When UPr2Rb2Se6 (C2/m) is calculated with r2SCAN+rVV10, the mean Bader basin volume (Rb) is 29.7 Å³, the mean Bader basin volume (Pr) is 20.9 Å³, the mean Bader basin volume (U) is 21.0 Å³ and the mean Bader basin volume (Se) is 40.4 Å³.